With r2SCAN+rVV10, we obtain for ThRhSb (thorium rhodium antimonide) [Pnma] a volume of 23.6 Å³/atom.
With r2SCAN+U, we obtain for Cs9Ni8O17 [P1] a calculated least direct gap of 1.03 eV.
Calculations on antimony(III) sulfide [Cm] with r2SCAN meta-GGA yield a calculated least direct gap of 1.32 eV. Experimentally, Sb2S3 (Pnma) has a smallest direct gap of 1.72 eV (single crystal, direct, optical absorption).
With DFT (PBE), we obtain for RbGd$_2$AuO$_5$ (rubidium gadolinium gold oxide) [P4/mbm] a largest atomic moment of 6.78 μB, a magnetisation of 0.00 T and a lead of parallel spins over the best other order of -4 meV per magnetic atom.
Calculations on Al$_2$Cu$_2$Si$_3$P$_7$ [C2] with r2SCAN meta-GGA yield a density of 3.09 g/cm³, a cohesive energy of 4.15 eV/atom and a states at Fermi level of 0.397 per eV per atom.
Calculations on V6RuOs [Pm-3] with r2SCAN meta-GGA yield a net magnetic moment of 0.00 μB/atom.
With PBEsol+DMFT at 600 K with U = 7 eV, we obtain for Cs2VBr6 [I4/mmm] (u: 7.0, double counting: following, kelvin: 600) a magnetic ions' share of the states at the poorer edge of the gap by DMFT, taken as 0 if there is no gap or a wide band sets it of 0.0 %.
Calculations on HfTaNb2C4 [P4/mmm] with r2SCAN meta-GGA yield an elastic constant C33 of 648.6 GPa, an elastic constant C44 of 188.1 GPa, a Poisson's ratio (Hill average) of 0.212, a longitudinal speed of sound in a polycrystal of 7.412 km/s, a transverse speed of sound in a polycrystal of 4.478 km/s and an elastic Debye temperature of 653.4 K.
Calculations on CaBGeH [P3m1] with DFT (PBEsol) (remark: without LO-TO splitting) yield a highest zone-center phonon frequency of 1944 cm-1.
Calculations on zinc blende Si$_{0.5}$Ge$_{0.5}$ (-2.4% biaxial strain in (001), no Poisson relaxation) with Tersoff (force field) yield a lowest optical phonon at the zone centre (negative if imaginary) of 467.2 cm⁻¹.
Calculations on MnCrO$_4$H$_2$ [P1] with r2SCAN+U yield a largest atomic moment of 3.31 μB, a magnetisation of 0.00 T and a lead of parallel spins over the best other order of -8 meV per magnetic atom.
With r2SCAN meta-GGA, we obtain for InAlTe$_3$ (indium aluminum telluride) [P6$_1$] a net magnetic moment of 0.00 μB/atom.
Calculations on Li3Al2 [R-3m] with DFT (PBEsol) yield a formation energy of -0.18 eV/atom.
Calculations on platinum monohydride [P6$_3$/mmc] with r2SCAN meta-GGA yield a volume of 9.0 Å³/atom.
Calculations on ordered Sc$_{0.5}$In$_{0.5}$N [P$\bar{4}$m2] (-1.2% axial strain in the [001] direction) with r2SCANh yield a calculated band gap of 2.37 eV.
Calculations on CsCl-type AlPd with r2SCAN, from the elastic constants yield a longitudinal sound speed of a polycrystal of 5.68 km/s, a shear sound speed of a polycrystal of 2.78 km/s and a Debye temperature from the elastic constants of 376 K.